[r²SCAN] tetragonal PrB2C2 [P4/mbm]: volume of the unit cell = 113.0 Å³, number of formula units Z = 2
[HSE] rock-salt beryllium monoxide: volume of the unit cell = 46.88 Å³, number of atoms in the cell = 8
[r2SCAN+rVV10] triclinic CaBeSi2S6 [P1]: volume of the unit cell = 203.8 Å³, number of formula units Z = 1
[PET-OMat-S (machine-learned potential)] Zr5BSn3 [P63/mcm]: volume of the unit cell = 369.9 Å³, number of atoms in the cell = 18, volume per atom = 20.55 Å³
[GGA-PBEsol] hexagonal SrHOI [P63mc]: volume of the unit cell (8 atoms) = 176.0 Å³
[LAK] cubic Rh7Sn [Fm-3m]: volume of the unit cell (32 atoms) = 486.2 Å³, volume per atom = 15.19 Å³
[DFT-LDA] RbTlCu2H4 [F-43m]: volume of the unit cell = 420.6 Å³, number of atoms in the cell = 32
[r²SCAN] orthorhombic Ti2Ru [Fmmm]: volume of the unit cell (12 atoms) = 182.6 Å³, volume per atom = 15.22 Å³
[PET-MAD-S 1.6 (machine-learned potential)] orthorhombic LaZnSi [Pmmm]: volume of the unit cell = 134.9 Å³, number of formula units Z = 2
[GGA-PBEsol] monoclinic In3GaAs2NSb [Cm]: volume of the unit cell (16 atoms) = 392.0 Å³
[r2SCAN+rVV10] Ba9(AsO5)(AsO4)5 [P1]: volume of the unit cell (40 atoms) = 613.2 Å³
[LDA+U] orthorhombic Cu2ZnSiSe2Te2 [Fmm2]: volume of the unit cell (32 atoms) = 724.1 Å³
[GGA-PBE] tetragonal HfMoO5 [I4mm]: volume of the unit cell = 271.1 Å³, number of formula units Z = 2
[PBE+U] Gd4Co3Ga16 [P4/mmm]: volume of the unit cell = 412.2 Å³, number of formula units Z = 1
[r²SCAN] triclinic Tl2SiS3 [P-1]: volume of the unit cell = 326.3 Å³, number of formula units Z = 2
[r²SCAN] monoclinic TiTa5Ru6 [P2/m]: volume of the unit cell (Z = 1) = 186.7 Å³
[r²SCAN] orthorhombic Hf2PdPt3Au2 [C222]: volume of the unit cell (Z = 2) = 265.8 Å³
[DFT-LDA] cubic metallic silver [Fm-3m]: volume of the unit cell (4 atoms) = 64.00 Å³
[PET-MAD-S 1.6 (machine-learned potential)] orthorhombic Ag5CuSn2 [Pmm2]: volume of the unit cell = 144.7 Å³, number of atoms in the cell = 8
[r²SCAN] monoclinic ZnN6 [C2]: volume of the unit cell (Z = 4) = 390.4 Å³, volume per atom = 13.94 Å³
[r2SCAN+rVV10] monoclinic KNa2Tl3Br6 [C2/m]: volume of the unit cell = 773.5 Å³, number of formula units Z = 2, volume per atom = 32.23 Å³
[r²SCAN] orthorhombic TaMo2 [Fmmm]: volume of the unit cell = 196.1 Å³, number of formula units Z = 4
[r2SCAN+rVV10] B2 LaIn: volume of the unit cell = 61.12 Å³, number of atoms in the cell = 2, volume per atom = 30.56 Å³
[HSE] tetragonal Zr8In [I4/mmm]: volume of the unit cell (18 atoms) = 415.5 Å³
[GGA-PBEsol] B2CS [I-42d]: volume of the unit cell = 139.2 Å³, number of formula units Z = 4
[EAM (force field)] tetragonal Fe4Co3Pt [P4/mmm]: volume of the unit cell = 91.52 Å³, number of formula units Z = 1
[r²SCAN] trigonal RaLa4Ti4O15 [P-3c1]: volume of the unit cell = 601.4 Å³, number of formula units Z = 2
[r2SCAN+rVV10] monoclinic GeCl2F2 [C2/c]: volume of the unit cell (Z = 4) = 440.6 Å³
[r²SCAN] orthorhombic perovskite barium metatitanate: volume of the unit cell (10 atoms) = 130.2 Å³
[r²SCAN] orthorhombic YPd4 [Imma]: volume of the unit cell = 339.6 Å³, number of atoms in the cell = 20
[HSE] Ti2SiO [R3m]: volume of the unit cell (hexagonal axes, Z = 3) = 144.8 Å³
[r2SCAN+rVV10] AlTiS3 [R32]: volume of the unit cell (hexagonal axes) = 532.5 Å³, number of formula units Z = 6